Calculated properties

[r²SCAN] LaBiAl2O6 (Imm2): energy above hull = 34 meV/atom, cohesive energy = 5.98 eV/atom, density = 7.52 g/cm³, formation energy with spin-orbit coupling = -2.886 eV/atom
[r2SCAN+rVV10] InLiBr4 (P-42c, tetragonal): energy above hull = 45 meV/atom, cohesive energy = 2.90 eV/atom, density = 3.92 g/cm³
[r2SCAN+rVV10] tetragonal Pb2CsBr5: energy above hull = 0.0 meV/atom, cohesive energy = 3.14 eV/atom, density = 5.88 g/cm³, formation energy with spin-orbit coupling = -1.273 eV/atom
[r2SCAN+U] NpFr3F7 (Cm, monoclinic): energy above hull = 0.0 meV/atom, density = 6.09 g/cm³
[r²SCAN] Cs2AlPu3O12 (R-3m): energy above hull = 65 meV/atom, cohesive energy = 5.31 eV/atom, density = 6.73 g/cm³, formation energy with spin-orbit coupling = -2.693 eV/atom
[r²SCAN] TaAgO2F2 (P21/m, monoclinic): energy above hull = 19 meV/atom, cohesive energy = 5.61 eV/atom, density = 6.90 g/cm³, formation energy with spin-orbit coupling = -2.557 eV/atom
[r2SCAN+rVV10] PmAgCs2Cl6 (Fm-3m, cubic) (remark: 4f levels left out): energy above hull = 0.0 meV/atom, density = 3.90 g/cm³
[r2SCAN+rVV10] C19H11Cl2MnN3 (P-1, triclinic): energy above hull = 183 meV/atom, cohesive energy = 5.47 eV/atom, density = 1.72 g/cm³
[r²SCAN] CuHgSBr (Pbam): energy above hull = 17 meV/atom, cohesive energy = 2.55 eV/atom, density = 6.58 g/cm³, formation energy with spin-orbit coupling = -0.390 eV/atom; vs measured: CuHgSBr (orthorhombic): density 6.58 g/cm³ (295 K, calculated from X-ray cell)
[r2SCAN+rVV10] PdS2Cl6 (P-1, triclinic): energy above hull = 4 meV/atom, cohesive energy = 2.52 eV/atom, density = 2.85 g/cm³
[r²SCAN] CuMg2(AsO4)2 (P-1): energy above hull = 0.0 meV/atom, cohesive energy = 4.61 eV/atom, density = 4.17 g/cm³
[r2SCAN+rVV10] La3NSe3 (P21/c): energy above hull = 23 meV/atom, cohesive energy = 5.87 eV/atom, density = 5.99 g/cm³
[r²SCAN] Zn2HgTeO6 (C2/c, monoclinic): energy above hull = 76 meV/atom, cohesive energy = 3.41 eV/atom, density = 6.51 g/cm³, formation energy with spin-orbit coupling = -1.133 eV/atom
[r2SCAN+rVV10] DySBr (Pmmn) (remark: 4f levels left out): energy above hull = 0.0 meV/atom, density = 5.26 g/cm³; vs measured: density 5.24 g/cm³ (FeOCl type, X-ray density)
[r2SCAN+rVV10] Cs3PbIn3Br8 (R-3m): energy above hull = 89 meV/atom, cohesive energy = 2.95 eV/atom, density = 4.12 g/cm³, formation energy with spin-orbit coupling = -1.241 eV/atom
[r²SCAN] BiAgFr2F6 (Fm-3m, cubic): energy above hull = 0.0 meV/atom, density = 6.96 g/cm³, formation energy with spin-orbit coupling = -2.396 eV/atom
[r2SCAN+U] Cu5FeO8 (F-43m): energy above hull = 11 meV/atom, density = 5.93 g/cm³
[r2SCAN+rVV10] Zn2Tl2CsCl7 (R32, rhombohedral): energy above hull = 83 meV/atom, cohesive energy = 2.98 eV/atom, density = 3.78 g/cm³, formation energy with spin-orbit coupling = -1.445 eV/atom
[r²SCAN] RbCrUO6(OH)·H2O (P21/c, monoclinic): energy above hull = 0.0 meV/atom, cohesive energy = 4.90 eV/atom, density = 4.14 g/cm³, formation energy with spin-orbit coupling = -2.087 eV/atom
[r2SCAN+U] Pu2Cl5 (C2/c, monoclinic): energy above hull = 0.0 meV/atom, density = 6.06 g/cm³
[r²SCAN] Cu2YLaO2S2 (P4mm, tetragonal): energy above hull = 29 meV/atom, cohesive energy = 5.67 eV/atom, density = 5.84 g/cm³
[r²SCAN] K3Nb3O12B2 (P31m, trigonal): energy above hull = 0.0 meV/atom, cohesive energy = 6.16 eV/atom, density = 3.82 g/cm³
[r2SCAN+rVV10] C20H30Se (C2, monoclinic): energy above hull = 139 meV/atom, cohesive energy = 4.50 eV/atom, density = 1.35 g/cm³
[r²SCAN] NpNiKS3 (Cmcm, orthorhombic): energy above hull = 0.0 meV/atom, cohesive energy = 4.62 eV/atom, density = 5.04 g/cm³, formation energy with spin-orbit coupling = -1.484 eV/atom